TaW (Cmme) by PBEsol → unit-cell volume (8 atoms) 132.6 Å³
Ti12MgPb7O32 (#8) by HSE06+D3 → unit cell volume (Z = 2) 1366 Å³
CeCs2I4Br2 (#12) by r2SCAN+rVV10 → unit cell volume 772.7 Å³, number of atoms in the cell 18
Sn6Cu2Ni3Co (#164) by PBEsol → volume of the unit cell (Z = 1) 205.7 Å³, volume per atom 17.14 Å³